Task: estimate the r2SCAN+rVV10 result for Bi2In13Se21 (R-3, No. 148).
Answer: unit cell volume (hexagonal axes, Z = 3) 2847 Å³

Q: What does rev-vdW-DF2 give for Cs2Au3Br (P-3m1, No. 164)?
A: The unit cell volume is 214.3 Å³ and the number of formula units Z is 1.

Q: What does r²SCAN give for Zr4PtGa (I422, No. 97)?
A: The unit cell volume is 243.3 Å³, the number of formula units Z is 2 and the volume per atom is 20.27 Å³.

Task: estimate the r²SCAN result for SrCaO2 (P4/mmm).
Answer: volume of the conventional unit cell 62.36 Å³, number of formula units Z 1 and volume per atom 15.59 Å³